DFT results

tetragonal La-Ag-Zn-In compound La₂Ag₄Zn₃In (space group P4̄m2, no. 115) by r2SCAN => CIE L* 82, color coordinate a* 1, CIELAB b* 9, C* (CIELAB color) 10
tetragonal Mg-Au-In compound Mg₆AuIn (space group P4/mmm, no. 123) by r2SCAN => CIE L* 92, color coordinate a* -1, CIELAB b* 0.00, C* (CIELAB color) 1
Ba2MgIn3Sn4 (space group P-4m2) by r2SCAN => CIE L* 81, color coordinate a* -1, CIELAB b* -2, C* (CIELAB color) 3
tetragonal Sr-Ca-Zn compound Sr₅CaZn₄ (space group P4/mmm, no. 123) by r2SCAN => CIE L* 82, color coordinate a* 3, CIELAB b* 2, C* (CIELAB color) 4
BaIrZnGa2 (space group P4/mmm) by r2SCAN => CIE L* 71, color coordinate a* -1, CIELAB b* -3, C* (CIELAB color) 3
monoclinic iridium zinc boride IrZnB (space group P2₁/m, no. 11) by r2SCAN => CIE L* 75, color coordinate a* -3, CIELAB b* 6, C* (CIELAB color) 7
cubic molybdenum germanide MoGe (space group P2₁3, no. 198) by r2SCAN => CIE L* 75, color coordinate a* -4, CIELAB b* -2, C* (CIELAB color) 5
monoclinic Mg-Rh-In compound Mg₃RhIn₃ (space group C2/m, no. 12) by r2SCAN => CIE L* 85, color coordinate a* 0.00, CIELAB b* -1, C* (CIELAB color) 1
monoclinic Th₆Sb₃AsP₂ (space group C2/m, no. 12) by r²SCAN+rVV10 => CIE L* 63, color coordinate a* -6, CIELAB b* -4, C* (CIELAB color) 7
orthorhombic Pd-Cu-Zn compound Pd₂Cu₃Zn₃ (space group Pmmm, no. 47) by r2SCAN => CIE L* 84, color coordinate a* 2, CIELAB b* 10, C* (CIELAB color) 10
Ca5Pd4Zn (space group P4/mmm) by r2SCAN => CIE L* 85, color coordinate a* 1, CIELAB b* 12, C* (CIELAB color) 12
tetragonal Mg-Zn compound Mg₅Zn₃ (space group I4/mcm, no. 140) by r2SCAN => CIE L* 95, color coordinate a* 0.00, CIELAB b* 0.00, C* (CIELAB color) 0.00
Y2PdIn8 (space group P4/mmm) by r2SCAN => CIE L* 86, color coordinate a* -1, CIELAB b* 1, C* (CIELAB color) 1
Y2Ni3B6 (space group Cmmm) by r2SCAN => CIE L* 77, color coordinate a* 4, CIELAB b* 4, C* (CIELAB color) 5
orthorhombic Y-Pt-Bi compound YPt₁₀Bi (space group Pmmm, no. 47) by r2SCAN => CIE L* 83, color coordinate a* 0.00, CIELAB b* 3, C* (CIELAB color) 3
tetragonal Sc-Zn-Ga compound Sc₂ZnGa₉ (space group P4/mmm, no. 123) by r2SCAN => CIE L* 91, color coordinate a* 0.00, CIELAB b* 1, C* (CIELAB color) 1
tetragonal yttrium scandium gold nitride YSc₂AuN (space group P4/mmm, no. 123) by r2SCAN => CIE L* 71, color coordinate a* -3, CIELAB b* 2, C* (CIELAB color) 4
orthorhombic Ca-Cu-Au compound Ca₂CuAu₃ (space group Fmmm, no. 69) by r2SCAN => CIE L* 78, color coordinate a* -2, CIELAB b* 7, C* (CIELAB color) 7
Sr2PtGa3 (space group P-6m2) by r2SCAN => CIE L* 78, color coordinate a* -8, CIELAB b* 4, C* (CIELAB color) 9
tetragonal Sc-Co-Cu compound Sc₄Co₃Cu (space group P4/mmm, no. 123) by r2SCAN => CIE L* 72, color coordinate a* 1, CIELAB b* -3, C* (CIELAB color) 3
orthorhombic Sr-Pd-Au compound Sr₃PdAu₂ (space group Cmmm, no. 65) by r2SCAN => CIE L* 76, color coordinate a* 1, CIELAB b* 7, C* (CIELAB color) 7
CaAu2In5 (space group Immm) by r2SCAN => CIE L* 88, color coordinate a* 1, CIELAB b* 1, C* (CIELAB color) 1
rhombohedral Y-Hf-Zn compound Y₂Hf₃Zn₂ (space group R3m, no. 160) by r2SCAN => CIE L* 78, color coordinate a* 1, CIELAB b* -1, C* (CIELAB color) 1
orthorhombic In-Sn-Bi compound In₅Sn₂Bi (space group Pbam, no. 55) by r2SCAN => CIE L* 90, color coordinate a* 0.00, CIELAB b* -1, C* (CIELAB color) 1
tetragonal Yb-Cu-Ga compound YbCu₄Ga₈ (space group I4/mmm, no. 139) by r2SCAN => CIE L* 88, color coordinate a* -1, CIELAB b* 1, C* (CIELAB color) 1
monoclinic thallium lead bismuth selenide Tl₃Pb₂BiSe₆ (space group C2/m, no. 12) by r²SCAN+rVV10 => CIE L* 71, color coordinate a* -4, CIELAB b* -6, C* (CIELAB color) 7
monoclinic InSb₂Te (space group C2/m, no. 12) by r²SCAN+rVV10 => CIE L* 89, color coordinate a* 1, CIELAB b* 0.00, C* (CIELAB color) 1
hexagonal Y-Pt-In compound Y₃PtIn₅ (space group P6̄2m, no. 189) by r2SCAN => CIE L* 77, color coordinate a* 6, CIELAB b* -1, C* (CIELAB color) 6
monoclinic Ca-Cu-In compound Ca₃Cu₂In₄ (space group C2/m, no. 12) by r2SCAN => CIE L* 84, color coordinate a* -2, CIELAB b* 14, C* (CIELAB color) 15
monoclinic GaY₄GeTe₂ (space group P2/m, no. 10) by r²SCAN+rVV10 => CIE L* 63, color coordinate a* 1, CIELAB b* -2, C* (CIELAB color) 2
monoclinic Y₄SiBiSe₂ (space group P2/m, no. 10) by r²SCAN+rVV10 => CIE L* 66, color coordinate a* 1, CIELAB b* 2, C* (CIELAB color) 2
tetragonal Sc-Ir-Al compound Sc₂IrAl₈ (space group P4/mmm, no. 123) by r2SCAN => CIE L* 80, color coordinate a* 1, CIELAB b* -1, C* (CIELAB color) 2